| compound | symmetry | method | result |
|---|---|---|---|
| GePdSi | I4̄m2 | DFT-r2SCAN | cell volume (6 atoms) 102.3 Å³ |
| F₅Li₃Mn | P1̄ | r2SCAN+U | unit cell volume (18 atoms) 184.1 Å³; volume per atom 10.23 Å³ |
| La3Co7Cu2 | R-3m | DFT-r2SCAN | unit cell volume (hexagonal axes, 36 atoms) 577.4 Å³ |
| MnPb₄S₅ | Pmmn | DFT-r2SCAN | cell volume V (Z = 2) 527.8 Å³; volume per atom 26.39 Å³ |
| Al₂GaP₂Sb | Cm | DFT-PBEsol | conventional cell volume 275.0 Å³; number of atoms in the cell 12 |
| WC-type NTa | - | DFT-r2SCAN | unit cell volume 21.54 Å³; number of formula units Z 1 |
| tetragonal O₃SrZr | - | SevenNet-0 (machine-learned potential) | unit cell volume (20 atoms) 287.7 Å³ |
| Cd₂LaMg₄Y | P4/mmm | r2SCAN+D3(BJ) | unit-cell volume 187.3 Å³; number of atoms in the cell 8 |
| H₃InO₃ | R3̄ | r2SCAN0 | conventional cell volume (hexagonal axes, 84 atoms) 751.0 Å³ |
| Tl2MoOF5 | I4mm | HSE06+D3 | unit cell volume 362.7 Å³; number of formula units Z 2 |
| CaCr₂NaO₆ | Pc | r2SCAN+U | volume of the conventional unit cell (Z = 2) 225.4 Å³ |
| Zr2SbP | P63/mmc | DFT-r2SCAN | unit cell volume 170.6 Å³; number of atoms in the cell 8 |
| AuLiSnZn | F4̄3m | r2SCAN+SOC | unit cell volume (16 atoms) 277.4 Å³ |
| Pb₂SSnTe₂ | Imm2 | DFT-HSE06 | unit cell volume (12 atoms) 375.0 Å³ |
| AgGaHg₂S₄ | I4̄2m | DFT-HSE06 | volume of the unit cell (16 atoms) 381.4 Å³ |
| SnPt2Te6 | P-3m1 | PBE+D3(BJ) | unit cell volume (9 atoms) 234.0 Å³ |